r²SCAN gives LaPd3Al5 (Cmcm, no. 63) an optical reflectivity R at 450 nm of 42 %, an optical reflectivity R at 550 nm of 49 %, an optical reflectivity R at 633 nm of 59 % and an optical reflectivity R at 650 nm of 61 %.

r²SCAN predicts that the (110) surface of HfRuIrGa (F-43m, no. 216) (outermost layer HfRuIrGa, subsurface HfRuIrGa) has a specific surface energy of 2.35 J/m^2.